Computed values

crystal & symmetry & system & functional & remark & result \\
\hline
FeIn$_{2}$SnO$_{6}$ & R3 & - & r²SCAN+rVV10 & doubtful: it includes the strain energy of another functional's geometry & formation enthalpy -1.74 eV per atom \\
ZrVGe & I4/mmm & neutral Ge vacancy, Ge-rich & r2SCAN & - & formation energy before relaxation 4.10 eV; ΔM$_{net}$ 0.0 μ_B \\